First-principles data

1. tetragonal ordered Rb0.5Na0.5MgP (P4mm): MS1 unit cell volume (6 atoms) 152.5 Å³
2. CaLaW4Si4C2 (P4/mmm): r2SCAN unit cell volume 193.7 Å³, number of formula units Z 1
3. tetragonal Cd2SeS (I41/amd): r2SCAN unit cell volume 346.1 Å³, number of formula units Z 4
4. HfTiV2O8 (Pm): PET-OMat-S (machine-learned potential) unit cell volume 212.4 Å³, number of formula units Z 1